DFT (r2SCAN) run on MoLa2Ba3O9 (P-3m1, #164) finished: D_calc = 5.96 g/cm3
r²SCAN+U shifted to the HSE06 gap run on V3SnO8 (Cm, #8) finished: theoretical blueshift of the absorption onset from the bandgap = 0.00 eV, direct absorption onset at α = 10 μm⁻¹ = 1.41 eV, 589 nm absorption coefficient due to k-conserving transitions = 17 per μm, ideal solar cell efficiency for a 0.5 μm thick absorber with direct absorption only = 33.6 %
DFT (r2SCAN) run on Bi4B6O15 (C2/c, #15), (001) slab finished: valence band maximum below the vacuum level = 7.00 eV
DFT (r2SCAN) run on Ni2Ge (Pnma) finished: D_calc = 9.10 g/cm3, cohesive energy = 4.65 eV per atom, total DOS at the Fermi energy = 0.506 per eV per atom
PBEsol+DMFT run on Ga2Co5Mn (I4/mmm, #139) finished: largest long-lived d-shell local moment in the paramagnetic state = 3.254 μB, max. instantaneous d moment = 3.483 μB
r²SCAN+rVV10 run on SnGa2CdAs4 (I-42m, #121) finished: interfacial adhesion work W_adh with Zn(0001) at the r²SCAN+rVV10 level = 0.77 J/m2, r2SCAN+rVV10 wetting ratio with Zn(0001) = 0.644
DFT (r2SCAN) run on Fe3LaBa2O8 (P4/mmm, #123) finished: Néel temperature TN = 651 K, magnetic transition temperature from mean-field theory (MFT) = 995 K, θCW = -1010 K, magnon bandwidth W = 120 meV, highest magnon speed = 39 km/s, lowest magnon velocity = 23 km/s
r²SCAN+rVV10 run on C18H18N4O8S2Zn (P-1, #2) finished: conduction-band effective mass at 11° from [1−10] = 11 m_0, conduction-band effective mass at 16° from [110] = 30 m_0
DFT-PBEsol run on Ta3B2 (P4/mbm, #127) finished: density of states within about 0.4 eV of the Fermi energy = 0.284 states/eV per atom
r²SCAN+rVV10 run on michenerite (PdBiTe) finished: elastic stiffness C11 = 137 GPa, elastic stiffness C12 = 59.6 GPa, elastic stiffness C44 = 27.4 GPa
DFT (r2SCAN) run on Pt3Mg2As (R-3m, #166) finished: E_f = -0.65 eV per atom
r²SCAN+rVV10 run on ScLa4Te5 (R-3m, #166) finished: La 5d projected DOS at the Fermi level (states/eV per La atom) = 0.92, La 4f projected DOS at the Fermi level (states/eV per La atom) = 0.23, Sc 3d projected DOS at the Fermi level (states/eV per Sc atom) = 1.47, Te 5s projected DOS at the Fermi level (states/eV per Te atom) = 0.006, Te 5p projected DOS at the Fermi level (states/eV per Te atom) = 0.073
hybrid DFT (HSE06) run on Rh2SeSBr2 (Cm, #8) finished: theoretical bandgap energy = 1.78 eV
r²SCAN+rVV10 with HSE06 band edges run on F-43m ZnTe(110) on Pnma P2O5(100) finished: valence band offset Ev(film) − Ev(substrate) = 5.60 eV, conduction band offset Ec(film) − Ec(substrate) = 0.02 eV
DFT (r2SCAN) run on ZrCu2TeSe2 (C2/m, #12) finished: electron m* (∥ b) = 0.23 m_0, conduction-band effective mass at 28° from [101] = 0.94 m_0, conduction-band effective mass at 24° from [10−1] = 2.5 m_0
r²SCAN+rVV10 run on BaS3(001) covered by SnO2(100) finished: ideal work of separation (W_sep) = 1.01 J/m2, shortest nearest-neighbor distance across the interface = 2.59 Å, interface dipole = 0.947 eV
HSE06 + SOC run on CaTaO2N (Pmc21), holes finished: Seebeck coefficient S at T = 300 K and doping concentration 1e+18 cm⁻³ = 660 μV/K, Seebeck coefficient S at T = 300 K and doping concentration 1e+19 cm⁻³ = 462 μV/K, Seebeck coefficient S at T = 300 K and doping concentration 1e+20 cm⁻³ = 264 μV/K, Seebeck coefficient S at T = 300 K and doping concentration 1e+21 cm⁻³ = 62 μV/K
r²SCAN with HSE06 band edges run on SnSrO3 (Cmcm, #63), vacant strontium site (VSr), in the growth environment that most promotes this defect (remark: further charges may be stable) finished: charge-state +2 formation energy (EF at the VB maximum) = 2.13 eV, charge-state +1 formation energy (EF at the VB maximum) = 3.12 eV, charge-state 0 formation energy (EF at the VB maximum) = 3.85 eV, charge-state -1 formation energy (EF at the VB maximum) = 4.45 eV, charge-state -2 formation energy (EF at the VB maximum) = 6.24 eV
vdW-DF3-opt1 run on Al3GaAs3Sb (P3m1, #156) (remark: doubtful: it includes the strain energy of another functional's geometry) finished: E_f = -0.34 eV per atom
DFT (r2SCAN) run on BaP4O11 (P2_1/c, #14) finished: mean Bader effective charge QB of Ba = 1.77 e, mean Bader effective charge QB of P = 3.86 e, mean Bader effective charge QB of O = -1.57 e
DFT (r2SCAN) run on Sn2Cd2MgSe5 (R-3m, #166), R-3m-ordered, unlike-pair fraction 40% finished: D_calc = 6.037 g/cm3, average nearest-neighbor distance ⟨dNN⟩ = 2.876 Å
r²SCAN+rVV10 run on Pa2SrCs2S7 (I4/mmm, #139) finished: E_hull = 84 meV/atom, cohesive energy = 5.10 eV per atom, D_calc = 4.59 g/cm3, formation energy with SOC = -1.880 eV per atom
r²SCAN+rVV10 run on ilmenite-type MnZnO3 finished: elastic shear modulus = 67 GPa, tensile modulus = 182 GPa
DFT (r2SCAN) run on ZnNiCa2 (P2_1/m, #11) finished: small-sphere absorption in water over the 400–700 nm range = 24 μm²/μm³, small-sphere absorption in water over the 700–1350 nm range = 7.1 μm²/μm³